## Y₃PdCd₂ [P4/mmm, #123]
DFT-r2SCAN results
unit cell volume (Z = 1): 146.4 Å³

## Cs₂Cu₂P₆O₁₈·8H₂O [P1̄, #2]
DFT-r2SCAN results
unit cell volume: 596.4 Å³
number of atoms in the cell: 52